{"formula": "Sc2RhAu6", "sg": "C2/m", "xc": "r2SCAN", "distance to the convex hull [meV per atom]": 45, "E_coh per atom [eV atom⁻¹]": 4.38, "density of states at the Fermi energy [per eV per atom]": 0.32, "unrenormalised electronic heat capacity coefficient [mJ/(mol K²)]": 6.75, "crystallographic density D_x [g/cm3]": 14.57, "formation enthalpy with spin-orbit coupling [eV atom⁻¹]": -0.616}
{"formula": "monoclinic Sc₆Co₃As₂P", "sg": "#5", "xc": "PBEsol+DMFT", "Sommerfeld coefficient γ [mJ/(mol K²)]": 28.26}
{"formula": "Ba2YMnO6", "sg": "Fm-3m", "xc": "r2SCAN+U", "distance to the convex hull [meV per atom]": 53, "density of states at the Fermi energy [per eV per atom]": 0.40, "unrenormalised electronic heat capacity coefficient [mJ/(mol K²)]": 9.3, "crystallographic density D_x [g/cm3]": 6.05}
{"formula": "tetragonal Ti₂W₂CN", "sg": "#119", "xc": "PBEsol+DMFT", "Sommerfeld coefficient γ [mJ/(mol K²)]": 12.696}
{"formula": "Fe2CoPtN", "sg": "P4/mmm", "xc": "r2SCAN", "distance to the convex hull [meV per atom]": 22, "E_coh per atom [eV atom⁻¹]": 5.11, "density of states at the Fermi energy [per eV per atom]": 0.55, "unrenormalised electronic heat capacity coefficient [mJ/(mol K²)]": 6.45, "crystallographic density D_x [g/cm3]": 11.19, "formation enthalpy with spin-orbit coupling [eV atom⁻¹]": -0.195}
{"formula": "tetragonal K₂CuCoF₆", "sg": "#123", "xc": "r2SCAN+U", "distance to the convex hull [meV per atom]": 15, "density of states at the Fermi energy [per eV per atom]": 0.10, "unrenormalised electronic heat capacity coefficient [mJ/(mol K²)]": 2.4, "crystallographic density D_x [g/cm3]": 3.96}
{"formula": "Zn3MnTe4", "sg": "P-43m", "xc": "r2SCAN+rVV10", "entropy of lattice vibrations at 50 K [J/(mol K)]": 56.0, "entropy of lattice vibrations at 100 K [J/(mol K)]": 136.8, "entropy of lattice vibrations at 200 K [J/(mol K)]": 253.6, "entropy of lattice vibrations at 298 K [J/(mol K)]": 328.8, "entropy of lattice vibrations at 600 K [J/(mol K)]": 465.6, "entropy of lattice vibrations at 1000 K [J/(mol K)]": 567.2}
{"formula": "Co3IrNi", "sg": "Cm", "xc": "PBEsol+DMFT", "Sommerfeld coefficient γ [mJ/(mol K²)]": 45.555}
{"formula": "hexagonal Zr₃Be₃Si₂B", "sg": "#189", "xc": "a learned potential, harmonic, at constant volume, without any electrons' part, on a structure that the potential relaxed and DFT didn't", "constant-volume heat capacity C_V at 298 K (MLIP, harmonic approximation) [J/(mol K)]": 168.3}
{"formula": "VWRu", "case": "(100)-cut slab, with a thickness of about 8 Å", "xc": "PBEsol+DMFT", "Sommerfeld coefficient γ [mJ/(mol K²)]": 9.624}
{"formula": "monoclinic Sc₂ZrS₅", "sg": "#12", "xc": "a learned potential, quasi-harmonic to first order, at constant pressure, without any electrons' part, on a structure that the potential relaxed and DFT didn't", "molar heat capacity C_p at 300 K using a machine-learning force field [J/(mol K)]": 180.0}
{"formula": "orthorhombic Er₂FeC₄", "sg": "#72", "xc": "r2SCAN", "distance to the convex hull [meV per atom]": 0.0, "density of states at the Fermi energy [per eV per atom]": 0.02, "unrenormalised electronic heat capacity coefficient [mJ/(mol K²)]": 0.42, "crystallographic density D_x [g/cm3]": 8.36, "total magnetization excluding 4f moments [μB per formula unit]": 0.00}
{"formula": "inverse spinel magnesium gallate (MgGa2O4)", "sg": "#74", "xc": "r2SCAN", "isochoric heat capacity C_V at T = 50 K [J/(mol K)]": 9.1, "isochoric heat capacity C_V at T = 100 K [J/(mol K)]": 37.8, "isochoric heat capacity C_V at T = 200 K [J/(mol K)]": 94.5, "isochoric heat capacity C_V at T = 298 K [J/(mol K)]": 126.7, "isochoric heat capacity C_V at T = 600 K [J/(mol K)]": 159.6, "isochoric heat capacity C_V at T = 1000 K [J/(mol K)]": 168.7}
{"formula": "trigonal CoPtGeAs", "sg": "#156", "xc": "r2SCAN", "distance to the convex hull [meV per atom]": 125, "E_coh per atom [eV atom⁻¹]": 4.54, "density of states at the Fermi energy [per eV per atom]": 0.46, "unrenormalised electronic heat capacity coefficient [mJ/(mol K²)]": 4.36, "crystallographic density D_x [g/cm3]": 10.95, "formation enthalpy with spin-orbit coupling [eV atom⁻¹]": -0.240}
{"formula": "SrRu2IrGa4", "sg": "R-3m", "xc": "r2SCAN", "distance to the convex hull [meV per atom]": 109, "E_coh per atom [eV atom⁻¹]": 4.49, "density of states at the Fermi energy [per eV per atom]": 0.48, "unrenormalised electronic heat capacity coefficient [mJ/(mol K²)]": 9.12, "crystallographic density D_x [g/cm3]": 8.87, "formation enthalpy with spin-orbit coupling [eV atom⁻¹]": -0.378}
{"formula": "CeU2Se6", "sg": "C2/m", "xc": "r2SCAN+rVV10", "E_coh per atom [eV atom⁻¹]": 5.18, "density of states at the Fermi energy [per eV per atom]": 0.66, "unrenormalised electronic heat capacity coefficient [mJ/(mol K²)]": 14.04, "crystallographic density D_x [g/cm3]": 6.46, "formation enthalpy with spin-orbit coupling [eV atom⁻¹]": -1.577}